Simulation summary

formula & symmetry & method & remark & second-order elastic constant C$_{44}$ [GPa] & isotropic Poisson ratio (VRH) & aggregate compressional wave velocity V$_P$ [km/s] & speed of sound (shear waves, polycrystal) [km/s] & Debye temperature from elastic constants [K] \\
\hline
Mo$_2$CSi & P-6m2 & PET-OMAD-S (machine-learned potential) & - & 211.5 & 0.263 & 7.519 & 4.265 & 612.8 \\
AgCuAl2 & P3m1 & EAM (force field) & doubtful: it relaxed to a cell whose proportions differ from the given one's by over 8% & 25.50 & 0.361 & 4.890 & 2.277 & 304.6 \\
MgTl$_2$N$_2$ & R-3m & MACE-MPA-0 (machine-learned potential) & - & 18.07 & 0.331 & 3.630 & 1.823 & 241.1 \\